monoclinic ZrS3(001) grown on bixbyite Dy2O3(110) was studied in r²SCAN+rVV10, where its work of separation W_sep equals 0.51 J m-2, its shortest interfacial contact distance equals 2.98 Å and its dipole potential step across the interface equals 0.05 eV.
Within r²SCAN+rVV10, F-43m TmNiSb(110) on P63/mmc K3Bi(10-10) is found to have a work of separation W_sep of 0.69 J m-2, a shortest interfacial contact distance of 2.79 Å and a dipole potential step across the interface of 2.18 eV.
Within r²SCAN+rVV10, I-42d CuAlTe2(110) on P21/m TiS3(001) is found to have a work of separation W_sep of 0.20 J m-2, a shortest interfacial contact distance of 2.28 Å and a dipole potential step across the interface of 0.07 eV.
Within r²SCAN+rVV10, monoclinic ScAl3N4(010) [wurtzite (11-20)] grown on orthorhombic InGaN2(010) [wurtzite (10-10)] is found to have a work of separation W_sep of 1.91 J m-2, a shortest interfacial contact distance of 1.95 Å and a dipole potential step across the interface of -0.50 eV.
P21/c NdS2(011) on C2/c VS4(11-1) was studied in r²SCAN+rVV10, where its work of separation W_sep equals 0.50 J m-2, its shortest interfacial contact distance equals 2.93 Å and its dipole potential step across the interface equals 0.14 eV.
Within r²SCAN+rVV10, orthorhombic inverse perovskite Sr3SiO(100) grown on orthorhombic perovskite BaTiO3(010) is found to have a work of separation W_sep of 1.06 J m-2 and a shortest interfacial contact distance of 2.46 Å.
Within r²SCAN+rVV10, tetragonal MoO2(001) grown on t-ZrO2(001) (remark: this method failed a lab check: work of separation) is found to have a work of separation W_sep of 2.88 J m-2.
trigonal SrMg2Bi2(10-11) grown on orthorhombic Te2SO7(010) was studied in r²SCAN+rVV10, where its work of separation W_sep equals 0.322 J m-2, its shortest interfacial contact distance equals 2.04 Å and its dipole potential step across the interface equals -0.925 eV.
K2NiF4-type Ba2ZrS4(001) grown on orthorhombic Ca2Si(001) was studied in r²SCAN+rVV10, where its work of separation W_sep equals 0.89 J m-2 and its shortest interfacial contact distance equals 2.75 Å.
tetragonal WSi2(001) grown on hexagonal Tb(0001) was studied in r²SCAN+rVV10, where its work of separation W_sep equals 4.13 J m-2, its shortest interfacial contact distance equals 2.81 Å and its work function difference (WSi2 minus Tb) equals 1.30 eV.
tetragonal TaTe4(110) grown on cubic LaN(100) was studied in r²SCAN+rVV10 (remark: this method failed a lab check: work of separation), where its work of separation W_sep equals 0.729 J m-2.
Within r²SCAN+rVV10, tetragonal SrTiN2(001) grown on tetragonal CuInS2(110) is found to have a work of separation W_sep of 0.925 J m-2, a shortest interfacial contact distance of 1.90 Å and a dipole potential step across the interface of -2.23 eV.
Within r²SCAN+rVV10, cubic Fe4N(100) grown on cubic LaSe(100) is found to have a work of separation W_sep of 1.91 J m-2, a shortest interfacial contact distance of 2.16 Å and a work function difference (Fe4N minus LaSe) of 1.78 eV.
Within r²SCAN+rVV10, rhombohedral MgTiO3(0001) grown on cubic GeTe(111), fit 2 is found to have a work of separation W_sep of 0.772 J m-2, a shortest interfacial contact distance of 1.95 Å and a dipole potential step across the interface of -2.78 eV.
hexagonal MgTe(10-10) grown on trigonal BaMg2Bi2(10-11) was studied in r²SCAN+rVV10, where its work of separation W_sep equals 0.452 J m-2, its shortest interfacial contact distance equals 2.89 Å and its dipole potential step across the interface equals 1.13 eV.
the Pt3Sn(111)/ReB2(10−10) (rhenium diboride type) interface was studied in r²SCAN+rVV10, where its work of separation W_sep equals 4.12 J m-2, its metal–substrate work of adhesion Wa (not exceeding 2σ_metal) equals 3.42 J m-2, its wetting angle θ equals 0 ° and its metal–substrate distance equals 1.98 Å.